{"compound": "Ca2RhO4", "space_group": "I4/mmm", "method": "LDA", "average DOS within approximately ±0.2 eV of the Fermi level [states/eV per atom]": 0.617, "maximum atom-resolved spin moment [μB]": 0.000, "spin polarization near the Fermi level [%]": -2.50}
{"compound": "C11H10Cu2I2N2S", "space_group": "P-1", "system": "V_{H} center, site 2i at 0.02 0.3 0.03, in equilibrium with the phases into which the crystal would decompose", "method": "r2SCAN+rVV10 with HSE06 band edges", "remark": "further charges may be stable", "defect formation energy E^f for a mid-gap Fermi level [eV]": 2.12}